DFT results

compound  symmetry  system  theory  remark  electron work function [eV]
ZnAgZr  P63/mmc, hexagonal  (11-24) face  r²SCAN  -  4.0
Nb2CuSe6  C2/m, monoclinic  freestanding sheet, thickness of 2 layers  SCAN+rVV10  -  5.2
Zr8ON2  C2/m, monoclinic  (100) face  r2SCAN+rVV10  -  3.5
Sn2La5O12  C2/m, monoclinic  (100) face, terminated by a half-occupied layer of O, with 2 O and 2 La beneath  r²SCAN  -  4.6
SbTe5  P2/m, monoclinic  (001) face  r2SCAN+rVV10  -  4.8
Nb3In  Pm-3n  (211) surface, ending in Nb over NbIn  r²SCAN  -  4.0
Pd4Zr3  R-3, rhombohedral  (10-11) face, Pd-terminated, with Zr beneath  r²SCAN  -  3.7
NiW3B3  Cmcm, orthorhombic  (130) face, non-spin-polarized  r²SCAN  -  5.0
Zn4Cu2Y3  -  (001)-oriented film, thickness: approx. 8 Å, indexing: ordered cell  r²SCAN  -  3.7
Mo2Nb5Ta5  C2/m, monoclinic  (31-3) face  r²SCAN  -  4.6
In4GeS3  Pmmn  (100) surface, 8.3 Å film  GGA-PBEsol  -  4.0
B19 PdTi  -  (101) face, Pd-terminated, with Pd beneath  r²SCAN  -  4.4
MgPt5P  P4/mmm  (101) surface, ending in Pt over Pt and MgP  r²SCAN  -  4.9
Bi3RhMn  Cmmm, orthorhombic  (010) face, Bi-terminated, with 2 Bi beneath  r2SCAN+rVV10  -  4.0
MoW7  R-3m, rhombohedral  (12-32) face  r²SCAN  -  4.3
Bi2Mn2Ba  I4/mmm, tetragonal  (100) face, d_slab = 9.1 Å  GGA-PBEsol  not the ground state  3.8